{"compound": "epitaxial HfO2 on Si(001), with 2 added O atoms", "method": "r2SCAN+rVV10", "remark": "not checked against measurements", "electronic permittivity of the film along the normal": 4.51}
{"compound": "La₂Si₂O₇(011) on 1L-WS₂", "method": "r2SCAN+rVV10", "remark": "this method missed its lab check", "electronic permittivity of the film along the normal": 3.26}